LaScAl2O6 (P4/mmm)
functional: GGA-PBE
cell volume: 103.9 Å³
number of atoms in the cell: 10